Task: estimate the r2SCAN meta-GGA result for monoclinic Al4Ga2Sr3 (C2/m, monoclinic).
Answer: shear modulus of elasticity 33.0 GPa, modulus of elasticity 79.8 GPa, Poisson coefficient 0.21, theoretical density 3.67 g cm⁻³, K 44.2 GPa and universal elastic anisotropy index 0.66

Task: estimate the r2SCAN meta-GGA result for orthorhombic B6Nb3Ti2 (Cmmm, orthorhombic).
Answer: absorption cross section per particle volume (C_abs/V) for a small sphere immersed in water, 400 to 700 nm 13 μm²/μm³ and absorption cross section per particle volume (C_abs/V) for a small sphere immersed in water, 700 to 1350 nm 5.0 μm²/μm³

Task: estimate the r²SCAN+rVV10 shifted to the HSE06 gap result for monoclinic Cl8KOsTl2 (P2/m, monoclinic).
Answer: n∞ 2.97, ε∞ 8.81, optical constant n at 589 nm 1.93, birefringence in the long-wavelength limit 1.189, refractive-index anisotropy at 589 nm 1.132 and energy at which direct absorption first reaches 1 per micrometre 0.81 eV

Task: estimate the HSE06+D3(BJ) result for orthorhombic At3Y (Cmcm, orthorhombic).
Answer: maximum phonon frequency at Γ (simulation cell) 173.5 1/cm

Task: estimate the r²SCAN+rVV10 result for YPS4 (P21/c).
Answer: E_above_hull 11 meV atom⁻¹, cohesive energy per atom 4.59 eV atom⁻¹ and theoretical density 2.90 g cm⁻³

Q: What does Boltzmann equation in PET-MAD, on a structure that the potential relaxed and DFT didn't give for orthorhombic BeO3Si (Ibam, orthorhombic) (temperature: 300)?
A: The mean LTC at 300 K (phonon Boltzmann equation, machine-learned force field) is 27.24 W/(m K), the largest eigenvalue of the κl tensor at 300 K (MLIP + BTE) is 32.01 W/(m K), the min. principal κL (300 K, BTE, MLIP) is 22.27 W/(m K), the κL,max/κL,min at 300 K (MLIP, BTE) is 1.44, the isotopically pure mean κL at 300 K (MLIP, BTE) is 27.34 W/(m K) and the average phonon linewidth-to-frequency ratio at 300 K from the Boltzmann transport equation with a machine-learned interatomic potential is 0.84 %.

Q: What does r2SCAN meta-GGA give for TiTa5Ir2 (P-4m2)?
A: The electron–phonon coupling constant λ is 0.35, the percentage of the electron-phonon coupling constant λ from the three lowest branches is 12 %, the superconducting Tc is 0.11 K, the anisotropic Tc is 0.15 K, the Tc (McMillan) is 0.13 K and the Allen–Dynes Tc is 0.13 K.

Task: estimate the r2SCAN meta-GGA result for rhombohedral CaFGe (R-3m, rhombohedral) (T/K = 600).
Answer: median mean free path of heat carriers 9.4 nm, median group velocity of heat-carrying phonons 2.8 km/s and median τ of heat-carrying phonons 3.0 ps

Task: estimate the r²SCAN+rVV10 result for cubic Fe(100)/cubic SrTe(100).
Answer: minimum interfacial distance 2.92 Å and dipole potential step across the interface 1.02 eV

Task: estimate the Hartree-Fock result for tetragonal AlCu2ScSe4 (I-42m, tetragonal) (+1% biaxial strain parallel to (001)).
Answer: V/N 26.5 Å³ per atom

Q: What does revTPSS give for orthorhombic HfNbSi (Ima2, orthorhombic)?
A: The V/N is 17.0 Å³ per atom.

Q: What does r2SCAN meta-GGA give for monoclinic Au2La4Pd5 (P2/m, monoclinic)?
A: The ρλ figure of merit along the worst transport axis is 35.9 ×10⁻¹⁶ Ω m².

Q: What does r2SCAN meta-GGA give for trigonal Ag2BaMgO8V2 (P-3, trigonal)?
A: The bulk/shear modulus ratio is 2.53, the longitudinal sound velocity is 5.15 km/s, the sound velocity vT (shear mode) is 2.62 km/s, the mean sound velocity vm is 2.94 km/s, the Debye temperature θD is 367 K and the minimum lattice thermal conductivity is 1.0 W/(m K).

Q: What does PET-MAD-S 1.6 (machine-learned potential) give for hexagonal AuCu5 (P-62m, hexagonal)?
A: The Voigt–Reuss–Hill shear modulus is 43.70 GPa, the E_Hill is 118.5 GPa, the elastic stiffness c11 is 200.0 GPa, the elastic stiffness c12 is 122.3 GPa, the elastic stiffness c13 is 91.19 GPa and the elastic stiffness c33 is 225.8 GPa.

Task: estimate the r2SCAN meta-GGA result for Sc6Pd5Bi (Immm).
Answer: Sc 3d PDOS at EF (states/eV/Sc atom) 0.59, Pd 4d PDOS at EF (states/eV/Pd atom) 0.17, Bi 6s PDOS at EF (states/eV/Bi atom) 0.019 and Bi 6p PDOS at EF (states/eV/Bi atom) 0.19

Task: estimate the r2SCAN meta-GGA result for monoclinic C3Cr2Lu2 (C2/m, monoclinic).
Answer: Cr quadrupolar coupling constant CQ (absolute value) 7.00 MHz and highest Cr NQR frequency 3.92 MHz

Task: estimate the r²SCAN with HSE06 band edges result for N replacing O (NO) in triclinic Al3GaO6 (P-1, triclinic) (Wyck. 2i, x/a = 0.26, y/b = 0.51, z/c = 0.0).
Answer: (1+/0) level relative to the valence band maximum 1.20 eV, donor ionization energy (1+/0) 4.56 eV, acceptor ionization energy (0/1−) 3.31 eV and (0/1−) level's depth below the conduction band minimum 2.46 eV

Q: What does HSE06 + spin-orbit coupling give for p-type conduction in monoclinic Br2NbSe2 (C2/m, monoclinic)?
A: The thermoelectric power at 300 K and a carrier density of 1e+18 cm⁻³ is 629 μV/K, the thermoelectric power at 300 K and a carrier density of 1e+19 cm⁻³ is 432 μV/K, the thermoelectric power at 300 K and a carrier density of 1e+20 cm⁻³ is 238 μV/K and the thermoelectric power at 300 K and a carrier density of 1e+21 cm⁻³ is 86 μV/K.

Q: What does r²SCAN+rVV10 give for orthorhombic Cl5HgNaRb2 (Cmc2_1, orthorhombic)?
A: The Vzz at the Na nucleus is 1.25 ×10²¹ V/m², the EFG asymmetry (Na) is 0.83, the Na quadrupolar coupling constant CQ (absolute value) is 3.15 MHz and the highest Na NQR frequency is 1.75 MHz.

Task: estimate the r²SCAN+rVV10 result for monoclinic AlLa6Te5 (C2/m, monoclinic).
Answer: Vzz at the Al nucleus 0.14 ×10²¹ V/m², EFG asymmetry (Al) 0.58, Al quadrupolar coupling constant CQ (absolute value) 0.502 MHz and highest Al NQR frequency 0.142 MHz

Q: What does r2SCAN meta-GGA give for orthorhombic B6Ho2Os (Pbam, orthorhombic)?
A: The interband ε2 at 0.5 eV is 16, the interband ε2 at 0.75 eV is 11, the interband ε2 at 1 eV is 10, the interband ε2 at 1.25 eV is 11, the interband ε2 at 1.5 eV is 13 and the interband ε2 at 2 eV is 14.

Q: What does r2SCAN meta-GGA give for orthorhombic GaSe3Y4 (Cmmm, orthorhombic)?
A: The N(EF) is 0.36 per eV per atom.

Q: What does r²SCAN+rVV10 with HSE06 band edges give for the ferroelectric orthorhombic ZrO2(100)/rhombohedral BaGeF6(10-10) heterojunction?
A: The valence band discontinuity ΔEv (positive if higher in ZrO2) is 3.40 eV and the conduction band discontinuity ΔEc (positive if higher in ZrO2) is 0.34 eV.

Q: What does r²SCAN+rVV10 give for orthorhombic Ba3S5Si (Pnma, orthorhombic)?
A: The percent expansion of the a axis for 1% volume expansion is 0.41, the percentage b-axis strain at 1% volumetric strain is 0.20 and the percent expansion of the c axis for 1% volume expansion is 0.39.